Within DFT-r2SCAN, tetragonal HfFe4Ge2 in P4_2/mnm is found to have a degree of spin polarisation at the Fermi energy of -20 %.